compound & symmetry & system & functional & remark & theoretical energy band gap [eV] \\
\hline
Ca$_{8}$Mg$_{2}$Al & Imm2 & - & r²SCAN & - & 0.0 \\
CrC6O6 & Pnma & - & optB88-vdW & - & 3.4 \\
Ba$_{4}$Nb$_{2}$O$_{9}$ & P321 & - & r²SCAN & - & 4.1 \\
InAl$_{3}$P$_{2}$Sb$_{2}$ & Cm & applied [010]–[001] shear of +1.5% & rVV10 & - & 0.6 \\
Sr$_{4}$HgSi & Pmn2$_{1}$ & - & r²SCAN & - & 0.0 \\
Ta2Fe3Rh & P63/mmc & - & r²SCAN & - & 0.0 \\
Pt$_{2}$Ag$_{5}$Au$_{4}$ & P2/m & - & r²SCAN & - & 0.0 \\
Mg$_{3}$Y$_{3}$ZnSi$_{2}$ & P-62m & - & HSE06 & - & 0.0 \\
K$_{2}$NdErSe$_{4}$ & P2/m & - & HSE06 & 4f levels left out & 2.6 \\
MnVO$_{3}$ & Cmcm & - & HSE06 & - & 3.3 \\
YZnInSe$_{3}$ & Cmcm & - & HSE06 & - & 2.2 \\
Y6C2OS3 & C2/m & - & HSE06 & - & 0.0 \\
Ba$_{3}$Ge$_{6}$O$_{9}$N$_{4}$ & P3 & - & HSE06 & - & 4.8 \\
MgZrTe$_{2}$ & P6$_{3}$/mmc & under an applied pressure of 0.5 GPa & TM & - & 0.3 \\
RbBa2P5O15 & Pc & - & r²SCAN0 & - & 8.3 \\
Sc$_{3}$RuIn$_{3}$Sn$_{2}$ & P-62m & - & r²SCAN & - & 0.0 \\
Fe6CoNi5 & P2/m & at 9 GPa & MS1 & - & 0.0 \\
Ba$_{3}$Hf$_{2}$ZrO$_{9}$ & P-3m1 & - & r²SCAN & - & 4.0 \\
BaSI & C2/m & - & r²SCAN+rVV10 & - & 1.5 \\
KNaMg2Ge4O10F2 & C2/m & on the lattice of KNaMg2Si4O10F2 & B3LYP & - & 5.8 \\
Bi$_{2}$MgPtO$_{6}$ & P2$_{1}$/c & - & GW (G₀W₀@r²SCAN) & - & 2.8 \\
Am(BH$_{4}$)$_{2}$ & Fdd2 & - & r²SCAN & - & 0.7 \\
Ca$_{3}$Co(CN)$_{3}$ & P6$_{3}$/m & - & HSE06 & - & 1.7 \\
BaLa2Zn2 & Cmmm & on the lattice of BaCa2Zn2 & HSE12s & - & 0.0 \\